Simulation summary

We ran r²SCAN on FeB-type YPt and found that its modulus of elasticity in shear is 35 GPa and its Young's modulus of elasticity is 96 GPa. When a N interstitial defect in amorphous InGaZnO4 (site-averaged) is calculated with HSE06 (remark: this method missed its lab check; a learned potential made the glass; only 2 of 6 sites gave a value), the vertical (Franck–Condon) -2 → -3 transition level above the VBM is 3.70 eV and the vertical defect level below Ec, charge state -2 to -3 is -1.06 eV. When tetragonal Sc2MgIr4In (P4/mmm, No. 123) is calculated with r²SCAN, the principal EFG component Vzz at the Mg site is 0.03 ×10²¹ V/m², the principal EFG component Vzz at the In site is 0.69 ×10²¹ V/m², the (Vxx − Vyy)/Vzz at the In site is 0.00, the absolute value of eQV_zz/h at the indium nucleus is 13.0 MHz and the highest nuclear quadrupole resonance frequency of indium is 2.16 MHz. We ran r²SCAN on the (103) surface of BaPt5Ge2 (Immm) and found that its surface formation energy is 0.91 J/m2. When trigonal WMo2Te6 (P3m1, No. 156) is calculated with r2SCAN+rVV10, the average Bader volume per W atom is 16.8 Å³, the average Bader volume per Mo atom is 16.1 Å³ and the average Bader volume per Te atom is 31.7 Å³. We ran strained cells' stresses (r2SCAN+rVV10) on orthorhombic Lu2SeS2 (Immm, No. 71) and found that its longitudinal modulus used as AMSET input is 105 GPa. We ran r2SCAN+rVV10 on monoclinic Ba2SrCaS4 (P2/m, No. 10) (calculated at 300 K) and found that its lattice thermal conductivity is 4.7 W/mK, its isotope-pure lattice thermal conductivity (LTC) is 4.7 W/mK, its polycrystalline lattice thermal conductivity (100 nm grain size) is 2.6 W/mK, its lattice thermal diffusivity is 3.4 mm²/s, its constant-volume heat capacity is 1.37 MJ/(m³ K) and its heat-capacity-weighted anharmonic phonon linewidth as a percentage of frequency is 1.8. We ran r2SCAN+rVV10 on monoclinic KScP2Se7 (C2, No. 5) and found that its formation energy per atom is -0.77 eV per atom. When orthorhombic TiAl3 (Pmmm, No. 47) is calculated with rev-vdW-DF2, the average DOS within approximately ±0.2 eV of the Fermi level is 0.544 states/eV per atom. We ran r2SCAN+U on monoclinic Mn2(SO4)(OH)2 (C2/c, No. 15) and found that its root-mean-square displacement of manganese atoms along a at 298 K is 0.106 Å, its r.m.s. amplitude of vibration of manganese parallel to the b axis at 298 K is 0.088 Å, its root-mean-square displacement of manganese along the c axis at 298 K is 0.092 Å, its root-mean-square displacement of hydrogen atoms along a at 298 K is 0.140 Å, its r.m.s. amplitude of vibration of hydrogen parallel to the b axis at 298 K is 0.172 Å and its root-mean-square displacement of hydrogen along the c axis at 298 K is 0.185 Å. When triclinic YTi4N5 (P-1, No. 2) is calculated with r²SCAN, the formation energy per atom is -1.85 eV per atom. When a LuMg(100)/NaCl(100) junction is calculated with r2SCAN+rVV10 (remark: this method failed a lab check: work of separation), the ideal work of separation is 0.319 J/m2. We ran HSE06 on monoclinic GaVO4(20-1) surface (C2/m, No. 12) (O-terminated, with V and O beneath, from the bulk band edges) and found that its conduction band minimum below the vacuum level is 3.84 eV. When Ra3SrPo4 (Cmmm) is calculated with r2SCAN+rVV10, the DOS effective mass md* of the conduction band is 0.70 m_0, the NC (300 K) is 1.5e+19 cm⁻³, the ΔE to next CB is 0.03 eV, the effective mass of a hole (m*h) is 0.67 m_0, the hole density-of-states effective mass is 1.5 m_0 and the effective DOS Nv (T = 300 K) is 4.6e+19 cm⁻³. We ran r²SCAN on rhombohedral RbIO3 (R3m, No. 160) and found that its largest electro-optic tensor element rij is 8.16 pm/V, its maximum n³r is 48.4 pm/V and its maximum n³r/ε with ε along the applied field is 6.62 pm/V. We ran r²SCAN on cubic Pd3VS4 (P-43m, No. 215) and found that its formation energy per atom is -0.56 eV per atom.